Simulation summary

* ZnCaBaO3 [Cmcm]: r2SCAN (remark: elastically unstable) elastic constant (C11) 182 GPa, elastic constant (C12) 56.4 GPa, elastic constant (C13) 50.9 GPa, elastic constant (C22) 151 GPa, elastic constant (C23) 22.7 GPa, elastic constant (C33) 80.7 GPa
* normal spinel TiMg2O4: r2SCAN mean longitudinal polar phonon 91 meV
* Al3Ga2Ba3 [Cmcm]: r2SCAN mean Bader charge (Ba) 1.10 e, mean Bader charge (Ga) -1.69 e, mean Bader charge (Al) 0.02 e
* V3O7 [C2], (001) surface: r2SCAN work function 5.4 eV
* Rb3PaPu3Se8 [R-3m]: r²SCAN+rVV10 calculated band gap 0.2 eV
* Mn7W6 [R-3m]: r2SCAN calculated band gap 0.0 eV
* PbAlRuO6 [P-31c]: r2SCAN net moment 0.0 μB/atom
* RuAgAs [P4/nmm]: r2SCAN volume 17 Å³/atom
* tetragonal SnO(001) contacted by rhombohedral Sb(0001): r²SCAN+rVV10 with HSE06 band edges (remark: this method failed a lab check: a barrier's change between two metals on one substrate) electron barrier -0.104 eV, hole barrier 0.346 eV
* Rb3Ge2TaO8 [P-3m1]: r²SCAN + spin-orbit coupling valence spin splitting 0.00 meV, valence spin splitting coefficient α 0.00 eV Å, conduction spin splitting 0.00 meV, conduction spin splitting coefficient α 0.00 eV Å
* AgGa4Al [C2/c]: r2SCAN states at the Fermi level 0.36 per eV per atom
* Ca3As2P [P-62m], T/K = 600: r²SCAN+rVV10 lattice thermal conductivity (a) 2.2 W/(m K), lattice thermal conductivity (b) 2.2 W/(m K), lattice thermal conductivity (c) 2.6 W/(m K)
* CuIrO4 [Cmmm], (010) surface, ending in O over CuIrO2: r2SCAN moment within spheres of topmost atoms (Cu) 0.34 μB, moment within spheres of topmost atoms (Ir) 0.23 μB
* CrPd3Se4 [P-43m]: r2SCAN (remark: With all its spins parallel, the crystal lies 0.45 meV per spin above this order in r2SCAN, which is far less than in the model. So its spins don't follow the model, and none of these values can be relied on) Curie Weiss temperature -85 K
* NbRbCl6 [C2/c]: HSE06 calculated least direct gap 3.31 eV, calculated band gap with spin-orbit coupling 3.29 eV
* RhFr2F5 [P4/mmm]: LDA (remark: doubtful: it includes the strain energy of another functional's geometry) energy of formation -2.4 eV/atom